DFT results

formula & space group & functional & result \\
\hline
ScTaO4 & P21/c & DFT (r2SCAN) & unit cell volume (12 atoms) 142.4 Å³ \\
PdPt4Yb & Cmmm, orthorhombic & SevenNet-0 (machine-learned potential) & volume of the conventional unit cell 219.4 Å³; number of formula units Z 2 \\
MgPtV6 & Pm-3, cubic & DFT-PBEsol & unit cell volume (8 atoms) 109.8 Å³ \\
BaAg2Te2 & Pnma & DFT (r2SCAN) & cell volume V (Z = 4) 607.2 Å³ \\